DFT results

r²SCAN predicts that NiSn (space group Cmcm, #63) has a net magnetization of 0.00 μB/atom.

MN15-L gives FrOsF6 (space group R-3m, #166) a net magnetization of 0.38 μB/atom.

r2SCAN+U predicts that Cs2CaPuI6 (space group Fm-3m) has a net magnetization of 0.60 μB/atom.

r2SCAN+rVV10 predicts that BiZn2Mn2GaTe4 (space group R3m, #160) has a net magnetization of 0.00 μB/atom.